When CuFe2F8·2H2O (space group C2/c) is calculated with r2SCAN+U, the crystallographic density Dx is 3.28 g/cm³. We ran r2SCAN meta-GGA on SiO2 (space group I41/amd, #141) and found that its crystallographic density Dx is 3.892 g/cm³, its average nearest-neighbour interatomic distance is 1.760 Å, its unit-cell edge length a is 3.488 Å, its lattice parameter c is 8.427 Å and its mean bond length between the Si site and its 6 nearest neighbours is 1.772 Å. As measured, SiO2 (hexagonal) has a density of 2650 kg/m³ (298 K). We ran r2SCAN+rVV10 on Sn23.3Al9.9In2.1O64.7 glass (remark: a learned potential made the glass) and found that its dens. is 5.853 g/cm³, its modulus of elasticity is 131.047 GPa, its average coordination number of the cations is 5.552, its mean bond distance is 2.015 Å and its formation energy per atom is -2.101 eV per atom. When NbAcO4 (space group I41/a, #88) is calculated with r2SCAN meta-GGA, the crystallographic density Dx is 6.94 g/cm³, the decomposition energy (negative if stable) is -104 meV atom⁻¹ and the crystal binding energy relative to isolated atoms is 6.96 eV per atom. When V64MgSi31C32 (space group P-6m2, #187) is calculated with DFT (PBEsol), the crystallographic density Dx is 5.33 g/cm³, the decomposition energy (negative if stable) is 22 meV atom⁻¹ and the density of states at the Fermi energy is 0.59 per eV per atom. We ran r2SCAN+rVV10 on Si33.3Al8.3O16.9N41.4 glass (remark: a learned potential made the glass) and found that its mass density ρm is 3.01 g/cm³. When Sn7InAs2 (space group P1, #1) is calculated with r2SCAN+rVV10, the crystallographic density Dx is 5.52 g/cm³, the decomposition energy (negative if stable) is 112 meV atom⁻¹, the crystal binding energy relative to isolated atoms is 3.28 eV per atom and the density of states at the Fermi energy is 0.32 per eV per atom. When Al5Zn7 (space group C2/m, #12) is calculated with r2SCAN meta-GGA, the crystallographic density Dx is 5.14 g/cm³. When glassy FeCoB (atomic ratio Fe:Co:B = 72:8:20) is calculated with r2SCAN meta-GGA (remark: a learned potential made the glass), the mass density ρm is 7.46 g/cm³. When La19.3Hf18.5O54.7N7.5 glass is calculated with r2SCAN+rVV10 (remark: a learned potential made the glass), the dens. is 7.724 g/cm³, the modulus of elasticity is 110.460 GPa, the average coordination number of the cations is 6.390, the mean bond distance is 2.318 Å and the formation energy per atom is -3.479 eV per atom. When Ag2BiScSe4 (space group Amm2) is calculated with DFT (PBEsol), the crystallographic density Dx is 6.122 g/cm³, the average nearest-neighbour interatomic distance is 2.590 Å, the unit-cell edge length a is 4.209 Å, the lattice constant b is 9.485 Å, the lattice parameter c is 10.67 Å and the mean bond length between the Ag site and its 4 nearest neighbours is 2.632 Å. We ran r2SCAN meta-GGA on amorphous Co81Ta19 (remark: a learned potential made the glass) and found that its mass density ρm is 11.2 g/cm³.